Crystal; Space group; Theory; Remark; Result; experiment
LiCrP2O7; P21; r²SCAN+U; -; "phonon cut-off frequency ν_max 1257 cm^-1; maximum ωLO(Γ) 1246 cm^-1; DOS-weighted average phonon frequency ωav 521 cm^-1; Debye temperature from the mean phonon frequency 999 K; widest gap in the phonon density of states 151 cm^-1; vibrational zero-point energy 96.9 meV/atom"; -
trigonal Ho2O2S; P-3m1, no. 164; r2SCAN; -; "phonon cut-off frequency ν_max 565 cm^-1; maximum ωLO(Γ) 564 cm^-1; DOS-weighted average phonon frequency ωav 277 cm^-1; Debye temperature from the mean phonon frequency 532 K; widest gap in the phonon density of states 0 cm^-1; vibrational zero-point energy 51.6 meV/atom"; -
type-II clathrate Si; -; r2SCAN; -; "phonon cut-off frequency ν_max 489 cm^-1; DOS-weighted average phonon frequency ωav 327 cm^-1; Debye temperature from the mean phonon frequency 628 K; widest gap in the phonon density of states 10 cm^-1; vibrational zero-point energy 60.9 meV/atom; specific heat cv at 298 K 0.710 J/(g K)"; Si (diamond, Fd-3m): Debye temperature = 640 K (300 K)
triclinic N4Sr4Zr; P-1, no. 2; r2SCAN; -; "phonon cut-off frequency ν_max 668 cm^-1; maximum ωLO(Γ) 666 cm^-1; DOS-weighted average phonon frequency ωav 250 cm^-1; Debye temperature from the mean phonon frequency 481 K; widest gap in the phonon density of states 42 cm^-1; vibrational zero-point energy 46.6 meV/atom"; -
monoclinic CuGeS3; P2_1/m, no. 11; r²SCAN+rVV10; -; "phonon cut-off frequency ν_max 450 cm^-1; DOS-weighted average phonon frequency ωav 219 cm^-1; Debye temperature from the mean phonon frequency 421 K; widest gap in the phonon density of states 20 cm^-1; vibrational zero-point energy 40.8 meV/atom; specific heat cv at 298 K 0.479 J/(g K)"; -
orthorhombic Mg3S2Se; Immm, no. 71; r2SCAN; -; "phonon cut-off frequency ν_max 384 cm^-1; maximum ωLO(Γ) 384 cm^-1; DOS-weighted average phonon frequency ωav 205 cm^-1; Debye temperature from the mean phonon frequency 393 K; widest gap in the phonon density of states 0 cm^-1; vibrational zero-point energy 38.1 meV/atom"; -
DyAgSn; P63mc; r2SCAN; -; "phonon cut-off frequency ν_max 171 cm^-1; DOS-weighted average phonon frequency ωav 108 cm^-1; Debye temperature from the mean phonon frequency 208 K; widest gap in the phonon density of states 0 cm^-1; vibrational zero-point energy 20.1 meV/atom; specific heat cv at 298 K 0.188 J/(g K)"; -
tetragonal Cd2OTe; I-42d, no. 122; r2SCAN; may be too low, without LO-TO splitting; phonon cut-off frequency ν_max 424 cm^-1; -
monoclinic SSe2Sr6Te3; C2/m, no. 12; r²SCAN+rVV10; -; "phonon cut-off frequency ν_max 219 cm^-1; maximum ωLO(Γ) 219 cm^-1; DOS-weighted average phonon frequency ωav 114 cm^-1; Debye temperature from the mean phonon frequency 219 K; widest gap in the phonon density of states 0 cm^-1; vibrational zero-point energy 21.3 meV/atom"; -
cubic AuSb2; Pa-3, no. 205; r2SCAN; -; "phonon cut-off frequency ν_max 162 cm^-1; DOS-weighted average phonon frequency ωav 106 cm^-1; Debye temperature from the mean phonon frequency 204 K; widest gap in the phonon density of states 0 cm^-1; vibrational zero-point energy 19.8 meV/atom; specific heat cv at 298 K 0.166 J/(g K)"; Debye temperature = 152 K (from 197Au recoil-free fraction, Mössbauer recoil-free fraction)
monoclinic C6H8KN5O2; C2/c, no. 15; r²SCAN+rVV10; -; "phonon cut-off frequency ν_max 3411 cm^-1; maximum ωLO(Γ) 3411 cm^-1; DOS-weighted average phonon frequency ωav 1045 cm^-1; Debye temperature from the mean phonon frequency 2004 K; widest gap in the phonon density of states 1425 cm^-1; vibrational zero-point energy 194.3 meV/atom"; -
Ti5Si3; I4/mcm; r2SCAN; -; "phonon cut-off frequency ν_max 458 cm^-1; DOS-weighted average phonon frequency ωav 264 cm^-1; Debye temperature from the mean phonon frequency 506 K; widest gap in the phonon density of states 35 cm^-1; vibrational zero-point energy 49.0 meV/atom; specific heat cv at 298 K 0.534 J/(g K)"; Ti5Si3 (P63/mcm): Debye temperature = 506 K
hexagonal Sb2Te; P-3m1; r²SCAN+rVV10; may be too low, without LO-TO splitting; phonon cut-off frequency ν_max 175 cm^-1; -
ScNb2O6; P21/c; r2SCAN; "has imaginary modes; may be too low, without LO-TO splitting"; phonon cut-off frequency ν_max 732 cm^-1; -
tetragonal OSTh; P4/nmm, no. 129; r2SCAN; -; "phonon cut-off frequency ν_max 581 cm^-1; maximum ωLO(Γ) 580 cm^-1; DOS-weighted average phonon frequency ωav 246 cm^-1; Debye temperature from the mean phonon frequency 472 K; widest gap in the phonon density of states 0 cm^-1; vibrational zero-point energy 45.7 meV/atom"; -
hexagonal Mo3S6Te2W; P-6m2, no. 187; r²SCAN+rVV10; may be too low, without LO-TO splitting; phonon cut-off frequency ν_max 457 cm^-1; -